| compound | symmetry | theory | result |
|---|---|---|---|
| H₃SeBr | No. 160 | HSE06+D3 | unit cell volume (hexagonal axes) 255.3 Å³; number of atoms in the cell 15 |
| Ta₃NbAs₄S₄ | No. 6 | MACE-MPA-0 (machine-learned potential) | unit cell volume (12 atoms) 213.2 Å³ |